Simulation summary

## half-Heusler NbCoGe, 600 K
DFT-r2SCAN results
frequency below which heat is carried (50%): 139 cm-1
frequency below which heat is carried (90%): 222 cm-1

## CuBSe₂(110) [I4̄2d]/BaSnO₃(110) [Pm3̄m] stack
r2SCAN+rVV10 results
work of separation: 1.31 J/m²
shortest distance across: 1.35 Å
interface dipole: 0.658 eV

## NiZn/AlGaN₂(101̄0) stack
DFT-r2SCAN results
interface energy: 2.02 J/m²

## MnAu8Al2 [P-1]
DFT-r2SCAN results
plasma frequency: 5.49 eV
rms Fermi velocity: 8.79 ×10⁵ m/s
resistivity times mean free path: 15.5 ×10⁻¹⁶ Ω m²
lowest plasma frequency: 5.04 eV
highest plasma frequency: 5.78 eV
resistivity times mean free path along best axis: 13.9 ×10⁻¹⁶ Ω m²

## LaPt5 [P6/mmm], neutral Pt vacancy, site 2c at 1/3 2/3 0, Pt-rich
DFT-r2SCAN results
unrelaxed formation energy: 1.24 eV
change of net moment: 0.0 μB

## cubic PbSe₂ [Pa3̄], H interstitial defect (Hᵢ)
DFT-HSE06 results
transition level above valence band (0/-1): 0.00 eV
transition level below conduction band (0/-1): 0.92 eV

## NaAg2Br4 [Imma]
r2SCAN+rVV10 results
permittivity at 633 nm (ε1): 1.6
permittivity at 633 nm (ε2): 0.61

## orthorhombic La₂NiCuCd₄ [Amm2]
DFT-r2SCAN results
field gradient Vzz (Ni): 9.10 ×10²¹ V/m²
field gradient's asymmetry (Ni): 0.19
quadrupole coupling size (Ni): 35.6 MHz
highest NQR line (Ni): 17.9 MHz
field gradient Vzz (Cu): 7.59 ×10²¹ V/m²
field gradient's asymmetry (Cu): 0.15

## monoclinic Mg₃ZnAl [C2/m]
DFT-r2SCAN results
colour CIELAB (L*): 93
colour CIELAB (a*): 0.00
colour CIELAB (b*): -1
colour CIELAB (C*): 1

## triclinic K₂Ba₄Sn₇Sb₂O₂₄ [P1̄], temperature: 300
Boltzmann equation in PET-MAD, on a structure that the potential relaxed and DFT didn't results
mean lattice thermal conductivity at 300 K by the Boltzmann equation in a learned potential: 3.34 W/(m K)
lattice thermal conductivity in its best direction at 300 K by the Boltzmann equation in a learned potential: 4.82 W/(m K)
lattice thermal conductivity in its worst direction at 300 K by the Boltzmann equation in a learned potential: 1.80 W/(m K)
ratio of the best direction's lattice thermal conductivity to the worst's at 300 K by the Boltzmann equation in a learned potential: 2.68
mean lattice thermal conductivity with one isotope of each element at 300 K by the Boltzmann equation in a learned potential: 3.37 W/(m K)
mean width of the phonons, as a share of their frequency, at 300 K by the Boltzmann equation in a learned potential: 1.83 %

## monoclinic Ga₃AsTe₂Se [Cm], free holes
HSE06 + spin-orbit coupling results
highest power factor over relaxation time (300 K): 4.7 ×10¹⁰ W/(m K² s)
highest power factor over relaxation time (600 K): 15 ×10¹⁰ W/(m K² s)
highest power factor over relaxation time (900 K): 27 ×10¹⁰ W/(m K² s)

## orthorhombic Ca₅Sn₂As₆ [Pbam], Sn-119 Mossbauer data
r2SCAN+rVV10 results
isomer shift against CaSnO3 or SnO2 (Sn): 1.72 mm/s
quadrupole splitting (Sn): 0.44 mm/s
field gradient Vzz (Sn): -5.29 ×10²¹ V/m²
field gradient's asymmetry (Sn): 0.08

## spinel ZnCr2S4 [Fd-3m]
DFT-r2SCAN results
formation energy: -1.1 eV per atom

## Ge₂Sb₂Te₅(0001) [P3̄m1]/SnSb₂Te₄(0001) [R3̄m] interface
r2SCAN+rVV10 with HSE06 band edges results
valence offset (film less substrate): 0.0340 eV
conduction offset (film less substrate): 0.149 eV

## cubic MgCu₄Sb [F4̄3m]
DFT-r2SCAN results
states at Fermi level with spin-orbit coupling: 0.33 per eV per atom

## amorphous Ni₃B₂
DFT-r2SCAN results
remark: a learned potential made the glass
density: 7.59 g/cm³

## hexagonal CaRh₆P₄ [P6̄m2]
DFT-r2SCAN results
interband ε2 (3 eV): 15
interband ε2 (5 eV): 8.7

## tetragonal SbCl₃F₂ [I4̄]
r2SCAN+rVV10 results
energy above hull: 0.0 meV/atom
cohesive energy: 2.96 eV/atom
density: 3.09 g/cm³
formation energy with spin-orbit coupling: -1.538 eV/atom

## AgAlTe2 [I-42d]
DFT (LDA) results
lattice constant a: 6.210 Å
lattice constant c: 12.014 Å
measured: a = 6.29, c = 11.83 Å (chalcopyrite)

## tetragonal V₂Fe₃Al [P4/mmm]
PBEsol+DMFT results
largest lasting moment of a d shell in the paramagnet: 0.694 μB
largest instantaneous moment of a d shell: 1.829 μB
mass enhancement of the quasiparticles: 1.671

## Ca2MgI6 [P-31m]
DFT-HSE06 results
calculated least direct gap: 3.62 eV
calculated band gap with spin-orbit coupling: 3.15 eV

## monoclinic Ca₂Ir₂Ga₃Sn [Cm]
DFT-r2SCAN results
electrons per atom (filled shells, Ir 5d): 8.3
band centre from the Fermi level (filled shells, Ir 5d): -2.63 eV
electrons per atom (filled shells, Ga 4s): 1.3
band centre from the Fermi level (filled shells, Ga 4s): -6.51 eV
electrons per atom (filled shells, Ga 4p): 2.3
band centre from the Fermi level (filled shells, Ga 4p): -3.08 eV

## tetragonal Ru₂TiSi [P4/mmm]
DFT-r2SCAN results
field gradient Vzz (Ru): -3.48 ×10²¹ V/m²
field gradient's asymmetry (Ru): 0.54
quadrupole coupling size (Ru): 38.7 MHz
highest NQR line (Ru): 11.1 MHz
field gradient Vzz (Ti): -2.15 ×10²¹ V/m²
field gradient's asymmetry (Ti): 0.00

## orthorhombic Y₅Zr₃ [Cmmm]
DFT-r2SCAN results
interband ε2 (0.5 eV): 95
interband ε2 (0.75 eV): 56
interband ε2 (1 eV): 37
interband ε2 (1.25 eV): 27
interband ε2 (1.5 eV): 22
interband ε2 (2 eV): 17